DFT results

1. CoNiCuSn₂ (P3m1): DFT-HSE06 volume of the unit cell 77.47 Å³, number of atoms in the cell 5
2. Y10TiB16O3 (P-3m1): DFT-PBEsol unit-cell volume 352.8 Å³, number of formula units Z 1